Calculated properties

crystal; space group; case; method; remark; result
CaAgAsO4; Cmcm; electrons; HSE06 + SOC; -; "Seebeck coefficient at 300 K (doping 1e+18 per cm³) -372 μV/K; Seebeck coefficient at 300 K (doping 1e+19 per cm³) -185 μV/K; Seebeck coefficient at 300 K (doping 1e+20 per cm³) -55 μV/K"
tetragonal NH4InI4; No. 88; -; r2SCAN+rVV10; -; "nearest neighbours (N–H) 1.03 Å; nearest neighbours (In–I) 2.74 Å"
hexagonal LaRh6Si3Sb; No. 187; -; r2SCAN; -; "permittivity at 633 nm (ε1) 3.1; permittivity at 633 nm (ε2) 21"
monoclinic YSc5N6; No. 12; V_N defect, Wyck. 4i, x/a = 0.26, y/b = 0, z/c = 0.74; r2SCAN with HSE06 band edges; "further charges may be stable; Its formation energy is below zero at every Fermi level, so either the crystal takes up this defect in bulk, or a competing phase that would limit it isn't listed"; "transition level above valence band (+3/+2) 0.12 eV; transition level below conduction band (+3/+2) 0.84 eV"
monoclinic La2Ag3Zn; No. 8; -; r2SCAN; -; "elastic constant (C44) 16.5 GPa; elastic constant (C55) 17.1 GPa; elastic constant (C66) 17.4 GPa; elastic constant (C15) 6.1 GPa; elastic constant (C25) 9.0 GPa; elastic constant (C35) 6.6 GPa"
sapphire (Al2O3); -; nearest-neighbor N_O–Cl_O pair; PBE0; "Cl_O–N_O(+4) may not be converged; the host may rearrange around Cl_O–N_O(+4)"; transition level above valence band (+4/+2) 1.12 eV
tetragonal Ag2ZnSnS4; No. 82; -; SevenNet-0 (machine-learned potential); -; lowest optical phonon at the zone centre (negative if imaginary) 41.28 cm⁻¹
tetragonal Na4ThMo4O16; No. 88; -; r2SCAN; -; "energy above hull 0.0 meV/atom; cohesive energy 5.60 eV/atom; density 4.15 g/cm³; formation energy with spin-orbit coupling -2.469 eV/atom"
hexagonal Hf3CuAu2Zn3; No. 189; -; r2SCAN; -; "interband ε2 (3 eV) 13; interband ε2 (5 eV) 9.4"
P-4m2 Si3Ge(112) [diamond structure (110)] on P-4m2 AlGaAs2(112) [zincblende (110)]; -; -; r2SCAN+rVV10 with dielectric-dependent hybrid r2SCAN band edges; not checked against measurements; "valence offset (film less substrate) 0.44 eV; conduction offset (film less substrate) -0.61 eV"
CsBiSnCl6; P312; -; r2SCAN+rVV10; -; "calculated least direct gap 3.25 eV; calculated band gap with spin-orbit coupling 2.39 eV"
cubic MgBe3Se4; No. 215; -; LDA; -; calculated band gap 2.5 eV
wurtzite ZnO; P63mc; Cu on Zn's site next to a vacancy of O; PBE0; -; "transition level above valence band (+2/+1) 1.96 eV; transition level above valence band (+1/-1) 2.31 eV"
monoclinic Ti4Mn5FeSi2; No. 10; -; r2SCAN; -; "density 5.86 g/cm³; cohesive energy 4.45 eV/atom; states at Fermi level 0.55 per eV per atom"
hexagonal Zr6GaAl; No. 187; -; MACE-MPA-0 (machine-learned potential); -; bulk modulus 108 GPa
orthorhombic La5PtSb2; No. 55; -; r2SCAN+rVV10; -; magnetic moment 0.0 μB/atom
monoclinic Mn3Sc3S8; No. 12; -; r2SCAN shifted to the HSE06 gap; -; "refractive index at long wavelengths 2.87; electronic permittivity 8.23; refractive index at 589 nm 2.64; birefringence at long wavelengths 0.270; birefringence at 589 nm 0.195; onset of direct absorption at 1 per μm 1.16 eV"
orthorhombic ScZr2Ni; No. 63; -; r2SCAN; -; resistivity times mean free path along worst axis 20.5 ×10⁻¹⁶ Ω m²
tetragonal Ta5Tc4Os; No. 123; -; r2SCAN; -; states at Fermi level with spin-orbit coupling 0.26 per eV per atom
monoclinic Ca3Pd3Al8; No. 12; -; r2SCAN; -; formation energy -0.6 eV/atom
rhombohedral CaC2O2N2; No. 161; -; r2SCAN; -; "spontaneous polarisation 6.6 μC/cm²; switching barrier upper bound 19.7 meV/atom; polar well depth upper bound 19.7 meV/atom; ideal switching field upper bound 68.8 MV/cm; non-polar reference's energy above the crystal 19.7 meV/atom"
tetragonal CaMg8Ag4; No. 139; -; r2SCAN; -; "field gradient Vzz (Ca) -0.38 ×10²¹ V/m²; field gradient's asymmetry (Ca) 0.00; quadrupole coupling size (Ca) 0.373 MHz; highest NQR line (Ca) 0.080 MHz; field gradient Vzz (Ag) -4.42 ×10²¹ V/m²; field gradient's asymmetry (Ag) 0.56"
δ-Ni2Si(100)/brownmillerite-type Ca2Al2O5(110) stack; -; -; r2SCAN+rVV10; this method failed a lab check: work of separation; work of separation 1.56 J/m²
Th3P4-type Th3Sb4(110)/cubic GaAs(110) stack; -; -; r2SCAN+rVV10; -; "work of separation 0.996 J/m²; shortest distance across 2.63 Å; interface dipole -0.318 eV"
monoclinic NaUSiO5; No. 15; -; r2SCAN+U; -; "energy above hull 0.0 meV/atom; density 5.43 g/cm³"
monoclinic Na2Ba2B10O17(OH)2; No. 5; -; r2SCAN; -; bulk modulus 87 GPa
rhombohedral Pb4HgS3Se2; No. 160; -; MS-B86bl; -; volume 27 Å³/atom
cubic Co21Ga2B6; No. 225; (100) slab, top layer half a plane of Ga, then B; r2SCAN; -; tensile surface stress averaged over directions 1.3 N/m
tetragonal Rh2TaGe; No. 139; -; r2SCAN; -; "plasma frequency 4.35 eV; rms Fermi velocity 4.53 ×10⁵ m/s; resistivity times mean free path 12.6 ×10⁻¹⁶ Ω m²; lowest plasma frequency 4.17 eV; highest plasma frequency 4.69 eV; resistivity times mean free path along best axis 12.2 ×10⁻¹⁶ Ω m²"
amorphous La0.9Be0.1O1.45 on 4H-SiC; -; -; r2SCAN with hybrid band edges; a learned potential made the glass; hole barrier 1.889 eV
tetragonal TiPd2; No. 139; -; PBEsol; -; "density of states within about 0.2 eV of the Fermi level 0.707 states/eV per atom; mean Fermi velocity 3.169 10⁵ m/s"
trigonal MgLaNi2Si2; No. 164; -; HSE06; -; density of states within about 0.2 eV of the Fermi level 0.472 states/eV per atom